formula	symmetry	system	measured	theory	remark	result
In2MgBa2Sb4	C2/m, no. 12	-	-	r2SCAN+rVV10	-	volume-normalized absorption cross section of a small nanosphere in water (400–700 nm) 11 μm²/μm³; volume-normalized absorption cross section of a small nanosphere in water (700–1350 nm) 9.1 μm²/μm³
AlInO3	R3c, no. 161	-	-	DFT-HSE06	-	calculated Eg^dir 4.12 eV
Ti2Mn2Ru	R-3m	-	-	DFT-PBEsol	-	c13 154.8 GPa; c33 371.3 GPa; c44 55.33 GPa; maximum spin magnetic moment on a single atom 0.481 μ_B; Poisson's ratio from the Hill-averaged bulk and shear moduli 0.378; aggregate compressional wave velocity VP 5.930 km s⁻¹
RuCoNbSi2	I-4m2, no. 119	with the lattice vectors of NbCoNiSi2	-	DFT-r2SCAN	-	wavenumber of the lowest-lying optical phonon at the Brillouin zone centre (negative if imaginary) 144.4 cm-1
Sc4ZnN3	P6_3/mmc, no. 194	-	-	DFT-r2SCAN	-	volume per atom 13.6 Å³ per atom
Ag3CeBr8	R-3m, no. 166	-	-	r2SCAN+rVV10	-	plasma frequency 0.86 eV; rms band velocity at the Fermi level 1.05 ×10⁵ m/s; ρ0λ product 81.3 ×10⁻¹⁶ Ω m²; lowest plasma frequency ωp 0.75 eV; largest principal value of ωp 0.91 eV; best-axis ρλ 70.1 ×10⁻¹⁶ Ω m²
Pd2Pt5Nb	I4/mmm, no. 139	-	-	MS-PBEl	doubtful: it includes the strain energy of another functional's geometry	enthalpy of formation -0.42 eV/atom
W0.25V0.75	Im-3m, no. 229	random solid solution	-	DFT-r2SCAN	-	volume per atom 13.9 Å³ per atom
CuK2Br3	Pnma, no. 62	-	-	r2SCAN+rVV10	-	average Bader volume of K 21.0 Å^3; average Bader volume of Cu 15.9 Å^3; average Bader volume of Br 38.2 Å^3
gamma-Si3N4	Fd-3m	+3% uniaxial strain along [111]	unstrained Si3N4 (c (cubic), Fd-3m): band gap = 4.8 eV	HLE17	-	calculated direct band gap 4.025 eV
cubic BaNbO3(100)/WC-type MoP(10-11) interface	-	-	-	r2SCAN+rVV10	-	work of separation 2.43 J m⁻²; shortest interatomic distance across the interface 2.11 Å; work function of BaNbO3 minus that of MoP -1.93 eV
Ga4Au2Pd	C2/m, no. 12	-	-	DFT-r2SCAN	-	shear modulus G 30.8 GPa; Young's modulus of elasticity 82.7 GPa; Poisson ratio 0.34; calculated density 10.4 g cm⁻³; hydrostatic bulk modulus 77.1 GPa; Ranganathan–Ostoja-Starzewski anisotropy index 2.3
MgZn4Te5	I-4	-	-	DFT-PBEsol	-	Debye characteristic temperature from elastic data 213.1 K
Rb3K2OsO6	C2/m	-	-	DFT-r2SCAN	-	energy above the convex hull 0.0 meV atom⁻¹; crystal binding energy relative to isolated atoms 3.93 eV/atom; calculated density 4.84 g cm⁻³; formation energy with SOC -1.511 eV/atom
Bi3Ba5	P6_3/mcm, no. 193	-	-	r2SCAN+rVV10	-	linear pressure coefficient of Eg 101 meV/GPa; calculated dE_g/d ln V -2.52 eV; calculated rate of change of the minimum vertical gap with the natural logarithm of volume -0.85 eV; slope of ln(magnetic moment) vs. ln(volume) 0.05; hydrostatic bulk modulus 25.1 GPa
Co2FeAl	P4/mmm	-	-	DFT-r2SCAN	-	bulk modulus B0 199 GPa